DFT results

SnSrOTe (Pbcm) / r2SCAN+SOC / r2SCAN-calculated gap including spin-orbit effects: 1.26 eV
Bi2LuO4Cl (P4/mmm) / r2SCAN+SOC / r2SCAN-calculated gap including spin-orbit effects: 1.64 eV
Cu2ZnO4 (P-1) / r2SCAN+SOC / r2SCAN-calculated gap including spin-orbit effects: 0.39 eV
PaTl3Ge2Te6 (C2/m) / r2SCAN+SOC / r2SCAN-calculated gap including spin-orbit effects: 0.65 eV
C3S (Ca3SiO5) (P63mc) / r2SCAN+SOC / r2SCAN-calculated gap including spin-orbit effects: 3.37 eV
Ba2MgSnSe5 (Cmc21) / r2SCAN+SOC / r2SCAN-calculated gap including spin-orbit effects: 0.22 eV
ZrNH3F4 (P-1) / r2SCAN+SOC / r2SCAN-calculated gap including spin-orbit effects: 5.50 eV
C16H15BrN2O (P-1) / r2SCAN+SOC / r2SCAN-calculated gap including spin-orbit effects: 2.86 eV
rubidium gold gallium bromide (RbAuGa2Br8) (P-3) / r2SCAN+SOC / r2SCAN-calculated gap including spin-orbit effects: 1.69 eV
chlorobenzoic acid (C7H5O2Cl) (P-1) / r2SCAN+SOC / r2SCAN-calculated gap including spin-orbit effects: 3.47 eV
Ba2GeBr6 (P21/c) / r2SCAN+SOC / r2SCAN-calculated gap including spin-orbit effects: 3.27 eV
SnAg2BaTeSe3 (P1) / r2SCAN+SOC / r2SCAN-calculated gap including spin-orbit effects: 0.42 eV